First-principles data

With r2SCAN meta-GGA, we obtain for CaAgAu (C2/m) (remark: metallic, and in good metals electrons carry most of the heat) a ratio of bulk modulus to shear modulus of 4.49, a longitudinal wave velocity of 3.19 km/s, a sound velocity v_T (shear mode) of 1.32 km/s, an average speed of sound of 1.50 km/s, a Debye temperature T_D of 158 K and a theoretical minimum κ_L of 0.41 W m⁻¹ K⁻¹.

With r2SCAN meta-GGA, we obtain for beta-Ga₂O₃ an electronic contribution to the dielectric constant from r2SCAN of 3.77. Experimentally, it has an electronic permittivity of 3.57 (β).

Calculations on a (0001)-oriented Ni₂Be₃Si surface (R3̄m) (NSP calculation) with r2SCAN meta-GGA yield a surface formation energy of 1.59 J/m².

With r2SCAN+rVV10, we obtain for ordered BiSb₀.₅As₀.₅ (R3m) a per-atom electron population of the occupied Sb(5p) states of 3.3, a barycentre of the filled part of the Sb 5p band referenced to the Fermi energy of -2.61 eV, a per-atom electron population of the occupied As(4s) states of 1.8, a barycentre of the filled part of the As 4s band referenced to the Fermi energy of -10.85 eV, a per-atom electron population of the occupied As(4p) states of 3.5 and a barycentre of the filled part of the As 4p band referenced to the Fermi energy of -3.11 eV.

Calculations on Rh2SiBi (Pmc21) with r2SCAN meta-GGA yield an Im ε_inter at ħω = 0.5 eV of 19, an Im ε_inter at ħω = 0.75 eV of 25, an Im ε_inter at ħω = 1 eV of 26, an Im ε_inter at ħω = 1.25 eV of 26, an Im ε_inter at ħω = 1.5 eV of 22 and an Im ε_inter at ħω = 2 eV of 22.

With r2SCAN meta-GGA, we obtain for TaNbAuC (R3m) a bulk modulus B of 214 GPa.

Calculations on YbRuRhGe2 (I-4m2) with r2SCAN meta-GGA yield an average volume of ytterbium atoms by Bader partitioning of 16.0 Å^3, an average volume of ruthenium atoms by Bader partitioning of 19.0 Å^3, an average volume of rhodium atoms by Bader partitioning of 19.0 Å^3 and an average volume of germanium atoms by Bader partitioning of 17.0 Å^3.

Calculations on NbW₃(PO₄)₆ (P1) with r2SCAN+U yield an average volume per atom of 14.1 Å^3/atom.